Within PET-OMAD-S (machine-learned potential), HfIn₆Mg₂Zr₃ in I4mm is found to have a unit cell volume (24 atoms) of 512.9 Å³.

Ga₂N₄ZnZr in I4̄ was studied in r2SCAN+D3(BJ), where its unit cell volume (16 atoms) equals 197.6 Å³ and its volume per atom equals 12.35 Å³.

Ni7Ga3 in C2/m was studied in DFT-r2SCAN, where its unit-cell volume (Z = 2) equals 224.8 Å³.

Cd₄O₈SiSn in P2/m was studied in SevenNet-l3i5 (machine-learned potential), where its volume of the conventional unit cell equals 172.6 Å³ and its number of formula units Z equals 1.

Within DFT-r2SCAN, C₃NNbW₃ in Pmm2 is found to have a unit cell volume of 84.24 Å³ and a number of formula units Z of 1.

InRhU in P6̄2m was studied in PET-OMat-S (machine-learned potential) (remark: doubtful: it relaxed to a cell whose proportions differ from the given one's by over 8%), where its volume of the conventional unit cell equals 191.1 Å³ and its number of formula units Z equals 3.

B2 TaRu in Pm-3m was studied in DFT-PBEsol, where its unit cell volume (Z = 1) equals 30.99 Å³ and its volume per atom equals 15.50 Å³.

carbon dioxide in P4₂/mnm was studied in r2SCAN+D3(BJ) (remark: doubtful: two programs disagree under rVV10), where its volume of the unit cell equals 83.86 Å³ and its number of formula units Z equals 2.

Within DFT-PBEsol, LaGaPBi in C2221 is found to have a cell volume V of 398.6 Å³ and a number of formula units Z of 4.

Be₄CdSSe₄ in R3m was studied in TPSS, where its unit-cell volume (hexagonal axes, Z = 3) equals 565.9 Å³.

Cu₂MgZn₄ in R3̄m was studied in DFT-PBEsol, where its unit cell volume (hexagonal axes, Z = 3) equals 287.4 Å³.

Within DFT-r2SCAN, dicopper telluride in P6/mmm is found to have a cell volume (Z = 2) of 139.3 Å³ and a volume per atom of 23.22 Å³.